Within SevenNet-0 (machine-learned potential), ZnCd3Ge4N8 (P1, No. 1) is found to have a unit cell volume (16 atoms) of 210.0 Å³.
Within PBEsol, ScGaMgO4 (R3m, No. 160) is found to have a unit cell volume (hexagonal axes, 21 atoms) of 236.1 Å³.
B2NP (C2/m, No. 12) was studied in rev-vdW-DF2, where its volume of the unit cell (Z = 4) equals 195.1 Å³.
Within r2SCAN, 2H Cu3Al martensite is found to have a unit cell volume of 96.32 Å³ and a number of formula units Z of 2.
Within PET-MAD-S 1.6 (machine-learned potential), ScNi4Au (F-43m, No. 216) is found to have a unit cell volume (Z = 4) of 308.2 Å³.
Within PBEsol, monoclinic HfO2 is found to have a conventional cell volume of 137.5 Å³ and a number of formula units Z of 4.
Within r2SCAN, Nb2CrMn (Fm-3m, No. 225) is found to have a cell volume (16 atoms) of 232.5 Å³.
Within HSE06, Fe3InSn2 (P6/mmm, No. 191) (remark: not the ground state; doubtful) is found to have a unit cell volume of 115.7 Å³ and a number of formula units Z of 1.
Within PET-OMAD-S (machine-learned potential), K2MgGeTe4 (I-42m) is found to have a unit-cell volume (16 atoms) of 511.2 Å³.
Within PET-OMAD-S (machine-learned potential), Ti3Mo5CN7 (Cm, No. 8) is found to have a volume of the unit cell of 312.3 Å³ and a number of formula units Z of 2.
GeCN2 (P63/mmc, No. 194) was studied in PBEsol, where its cell volume (Z = 2) equals 105.8 Å³.
Within MACE-MPA-0 (machine-learned potential), In4GaAs3Sb2 (Imm2, No. 44) is found to have a cell volume V of 494.4 Å³, a number of formula units Z of 2 and a volume per atom of 24.72 Å³.
Ti4AuSiN2 (P-6m2, No. 187) was studied in r2SCAN, where its cell volume V equals 102.4 Å³ and its number of formula units Z equals 1.
InRhF6 (R-3, No. 148) was studied in r2SCAN, where its unit-cell volume (hexagonal axes, 24 atoms) equals 312.7 Å³.
ScIrSi3 (I4mm) was studied in PBEsol, where its unit cell volume equals 160.4 Å³ and its number of atoms in the cell equals 10.
B2 IrAl (Pm-3m) was studied in BLYP, where its unit cell volume (Z = 1) equals 28.72 Å³ and its volume per atom equals 14.36 Å³.
La2NiO4 (I4/mmm, No. 139) was studied in PET-OMat-S (machine-learned potential), where its volume of the unit cell (Z = 2) equals 191.9 Å³.
ThNiP (P63/mmc, No. 194) was studied in r2SCAN, where its conventional cell volume (12 atoms) equals 219.8 Å³.
Within PBE, HfZr3Mo2N6 (P-3m1, No. 164) is found to have a volume of the unit cell of 139.2 Å³ and a number of atoms in the cell of 12.
Ba2ZrTiO6 (P4mm, No. 99) was studied in PBEsol+U, where its unit-cell volume equals 137.8 Å³ and its number of atoms in the cell equals 10.
GdCdAlTiO6 (P21, No. 4) was studied in r2SCAN+U, where its conventional cell volume (20 atoms) equals 214.4 Å³.
Within PBEsol, Al4PAs2Sb (Pmm2) is found to have a unit cell volume of 189.5 Å³ and a number of formula units Z of 1.
Within r2SCAN, alpha-P3N5 (C2/c, No. 15) is found to have a cell volume (32 atoms) of 394.2 Å³ and a volume per atom of 12.32 Å³.
Within revPBE, Ir is found to have a conventional cell volume of 58.59 Å³ and a number of atoms in the cell of 4.